Computed values

monoclinic thallium europium osmium oxide TlEuOs$_{2}$O$_{8}$ [C2/c] | r2SCAN | energy above hull (E$_{hull}$) 0.0 meV per atom | energy of cohesion 5.17 eV atom⁻¹ | density of states at the Fermi level 0.38 per eV per atom | γ$_{bare}$ 10.6 mJ/(mol K²) | ρ 8.95 g/cm^3 | E$_{form}$ (SOC) -1.561 eV atom⁻¹
tetragonal intermetallic Hf$_{5}$Rh$_{3}$ [P4/mmm] | r2SCAN | energy above hull (E$_{hull}$) 5 meV per atom | energy of cohesion 6.73 eV atom⁻¹ | density of states at the Fermi level 0.66 per eV per atom | γ$_{bare}$ 12.40 mJ/(mol K²) | ρ 13.63 g/cm^3 | E$_{form}$ (SOC) -0.718 eV atom⁻¹
tetragonal intermetallic Lu$_{2}$Pd$_{2}$In [P4/mbm] | r2SCAN | energy above hull (E$_{hull}$) 0.0 meV per atom | energy of cohesion 4.76 eV atom⁻¹ | density of states at the Fermi level 0.45 per eV per atom | γ$_{bare}$ 5.30 mJ/(mol K²) | ρ 10.82 g/cm^3
tetragonal intermetallic BaCu$_{4}$Sn$_{2}$ [I4/mcm] | r2SCAN | energy above hull (E$_{hull}$) 72 meV per atom | energy of cohesion 3.67 eV atom⁻¹ | density of states at the Fermi level 0.33 per eV per atom | γ$_{bare}$ 5.46 mJ/(mol K²) | ρ 7.71 g/cm^3 | E$_{form}$ (SOC) -0.225 eV atom⁻¹
tetragonal radium iron phosphide RaFe$_{2}$P$_{2}$ [I4/mmm] | r2SCAN | energy above hull (E$_{hull}$) 0.0 meV per atom | energy of cohesion 4.25 eV atom⁻¹ | density of states at the Fermi level 0.10 per eV per atom | γ$_{bare}$ 1.20 mJ/(mol K²) | ρ 6.56 g/cm^3 | E$_{form}$ (SOC) -0.739 eV atom⁻¹
monoclinic zirconium gallium silicide Zr$_{2}$GaSi [P2$_{1}$/m] | r2SCAN | energy above hull (E$_{hull}$) 0.0 meV per atom | energy of cohesion 5.61 eV atom⁻¹ | density of states at the Fermi level 0.40 per eV per atom | γ$_{bare}$ 3.76 mJ/(mol K²) | ρ 6.31 g/cm^3
tetragonal intermetallic TiPd$_{12}$Bi$_{3}$ [P4/mmm] | r2SCAN | energy above hull (E$_{hull}$) 30 meV per atom | energy of cohesion 4.11 eV atom⁻¹ | density of states at the Fermi level 0.73 per eV per atom | γ$_{bare}$ 27.5 mJ/(mol K²) | ρ 12.18 g/cm^3 | E$_{form}$ (SOC) -0.281 eV atom⁻¹
Sr2AgIn8 [P4/mmm] | r2SCAN | energy above hull (E$_{hull}$) 72 meV per atom | energy of cohesion 2.64 eV atom⁻¹ | density of states at the Fermi level 0.50 per eV per atom | γ$_{bare}$ 12.9 mJ/(mol K²) | ρ 6.73 g/cm^3
LaAg2In3 [Immm] | r2SCAN | energy above hull (E$_{hull}$) 55 meV per atom | energy of cohesion 3.15 eV atom⁻¹ | density of states at the Fermi level 0.43 per eV per atom | γ$_{bare}$ 6.06 mJ/(mol K²) | ρ 7.92 g/cm^3
orthorhombic intermetallic La$_{4}$Rh$_{3}$Ga [Pmm2] | r2SCAN | energy above hull (E$_{hull}$) 47 meV per atom | energy of cohesion 5.10 eV atom⁻¹ | density of states at the Fermi level 0.58 per eV per atom | γ$_{bare}$ 10.96 mJ/(mol K²) | ρ 7.84 g/cm^3
tetragonal barium platinum zinc germanide BaPtZn$_{2}$Ge [I4mm] | r2SCAN | energy above hull (E$_{hull}$) 76 meV per atom | energy of cohesion 3.50 eV atom⁻¹ | density of states at the Fermi level 0.38 per eV per atom | γ$_{bare}$ 4.45 mJ/(mol K²) | ρ 8.41 g/cm^3 | E$_{form}$ (SOC) -0.571 eV atom⁻¹
monoclinic PtO$_{5}$P [C2/c] | r2SCAN | energy above hull (E$_{hull}$) 108 meV per atom | energy of cohesion 4.62 eV atom⁻¹ | density of states at the Fermi level 0.22 per eV per atom | γ$_{bare}$ 3.64 mJ/(mol K²) | ρ 6.34 g/cm^3 | E$_{form}$ (SOC) -1.316 eV atom⁻¹